r²SCAN+rVV10 predicts that LiPuZrSe₄ (Imma, no. 74) has a DOS(E_F) of 0.031 per eV per atom.

In experiments on ZrO2 (fluorite, Fm-3m), the zone-centre LO phonon is 680 cm⁻¹. r²SCAN gives monoclinic zirconium oxide (P2₁/c, no. 14) a highest LO frequency of the IR-active modes of 806 cm-1.

r²SCAN gives BaZn₂(AsO₄)₂ (R3̄, no. 148) (temp. 600 K) a median mean free path Λ of thermal energy carriers of 5.7 nm, a median phonon group velocity (heat-carrying modes) of 2.4 km s⁻¹ and a median heat-carrier lifetime of 2.4 ps.

r²SCAN gives quartz-type gallium orthophosphate (temp. 300 K) a volumetric specific heat at constant volume of 2.07 MJ/(m³ K).

r²SCAN gives LaIrPtGa₅ (Imm2, no. 44) a number of electrons in occupied 5d states per Pt atom of 8.9, a platinum 5d band centre (filled states only, Fermi level at zero) of -4.16 eV, a number of electrons in occupied 4s states per Ga atom of 1.1, a gallium 4s band centre (filled states only, Fermi level at zero) of -6.85 eV, a number of electrons in occupied 4p states per Ga atom of 2.0 and a gallium 4p band centre (filled states only, Fermi level at zero) of -3.88 eV.

r²SCAN+rVV10 with HSE06 band edges predicts that chromium on the zinc site in Sr₂ZnP₂ (Cmc2₁, no. 36) has a zero-phonon line (ZPL) for electron capture at q = 0 of 0.79 eV, a structural relaxation energy after a defect of charge 0 captures an electron of 0.30 eV, a mean phonon energy ħω for electron capture at q = 0 of 24 meV, a lower bound on the HR factor for electron capture at charge 0 of 12.2, a classical electron capture barrier for charge state 0 of 0.21 eV and a vertical emission energy for radiative electron capture by the 0 state of 0.49 eV.

Measurements on unstrained Cu2O (Pn-3m) find a band gap of 2.1 eV (298 K). B3LYP gives Cu2O (Pn-3m) (+1.5% uniaxial strain along [110]) a calculated minimum direct band gap of 2.496 eV.

r²SCAN predicts that Nb₁₀Si₃B₃ (Fmm2, no. 42) (remark: metallic, and in good metals electrons carry most of the heat) has a Pugh's ductility index (B/G) of 1.44, a longitudinal sound velocity v_L of 7.62 km s⁻¹, a speed of sound (transverse waves) of 4.58 km s⁻¹, a mean sound velocity v_m of 5.06 km s⁻¹, a Debye temp. of 615 K and a minimum lattice thermal conductivity of 1.6 W m-1 K-1.

r²SCAN+rVV10 predicts that a Rh(001)/rutile-type GeO₂(100) stack (remark: this method failed a lab check: a work of adhesion's change between two substrates) has an interfacial cleavage energy of 1.33 J m-2, a W_ad (capped at 2γ_metal) of 1.33 J m-2 and a contact angle θ of 125 deg.

r²SCAN gives Mg₂Ir₅SiB₂ (P4/mbm, no. 127) an unscreened plasma frequency of 3.92 eV, an rms electron group velocity at E_F of 7.84 ×10⁵ m/s, a product of resistivity and mean free path of 26.7 ×10⁻¹⁶ Ω m², a ħω_p,min of 3.20 eV, a ħω_p (max) of 5.05 eV and an electrical resistivity times electron mean free path (ρ·λ) for transport along the best axis of 16.7 ×10⁻¹⁶ Ω m².

r²SCAN predicts that NaSrPaZrO6 (R3) has a self-trapped electron level depth of 1.98 eV, an energy gain on self-trapping of an excess electron of 1.00 eV and an electron self-trapping energy at a metal or metalloid site of 1.00 eV.

r²SCAN+U+rVV10 predicts that KTiCl₄ (C2/c, no. 15) has a magnetic moment at the Ti site of 0.82 Bohr magnetons.